Computed values

According to r²SCAN, Zr3Co8Cu (R3m) has a total magnetic moment of 9.59 μB/formula unit.
At the GGA-PBE level, Li2(N3)Cl (Pmc21) shows a net moment per formula unit of 0.00 μB.
According to GGA-PBEsol, Co3Ge2 (P-6m2) (remark: other calculations of this phase find no net moment) has a net moment m per formula unit of 1.85 μ_B.
At the AM05 level, Co3Pt2 (P-3m1) (remark: another spin order may be lower) shows a total spin moment per formula unit of 5.40 μB.
According to r2SCAN+D4, ZrCl3 (R-3c) has a net moment of 0.00 μB/formula unit.
According to r²SCAN, Au12Cu2K3 (Cmmm, no. 65) has a magnetic moment per formula unit of 0.00 μB.
According to LDA, FeNiPd (Imm2, no. 44) has a magnetic moment of 3.68 μB per formula unit.
At the r2SCAN+rVV10 level, SiS2 (silicon disulfide) (Pna21, no. 33) shows a magnetic moment of 0.00 μB per formula unit.
According to HSE06+D3, Ge2MgSe2Si2 (R-3m, no. 166) has a magnetic moment of 0.00 μB per formula unit.
According to r²SCAN, A-site-ordered perovskite Cu3Fe4O12Y has a total spin moment of 14.0 μB/formula unit.
At the r²SCAN level, Co4ScSi4Y (P4/mmm, no. 123) shows a total magnetic moment of 0.00 μB per formula unit.
According to r²SCAN, SrCaAu2As2 (Imm2) has a magnetic moment of 0.00 μB per formula unit.